Simulation summary

BiScF6 in R-3, No. 148 / r2SCAN meta-GGA / vibrational entropy S_vib at T = 50 K: 42.4 J/(mol K) / vibrational entropy S_vib at T = 100 K: 97.6 J/(mol K) / vibrational entropy S_vib at T = 200 K: 188.0 J/(mol K) / vibrational entropy S_vib at T = 298 K: 254.4 J/(mol K) / vibrational entropy S_vib at T = 600 K: 384.8 J/(mol K) / vibrational entropy S_vib at T = 1000 K: 484.0 J/(mol K)
YZn12 in I4/mmm, No. 139 / r2SCAN meta-GGA / heat capacity at constant volume (50 K): 121 J/(mol K) / heat capacity at constant volume (100 K): 235 J/(mol K) / heat capacity at constant volume (200 K): 296 J/(mol K) / heat capacity at constant volume (298 K): 311 J/(mol K) / heat capacity at constant volume (600 K): 321 J/(mol K) / heat capacity at constant volume (1000 K): 324 J/(mol K)